[r2SCAN meta-GGA] LaCoC in P42/mmc: magnitude of the spin polarisation P at the Fermi energy = 0.0 %
[r2SCAN meta-GGA] Sn3CdSr5 in P63/mcm, hexagonal (remark: the magnetic order is undecided): magnitude of the spin polarisation P at the Fermi energy = 3 %, energy of the lowest non-ferromagnetic order relative to the ferromagnetic state = 0.0 meV per magnetic atom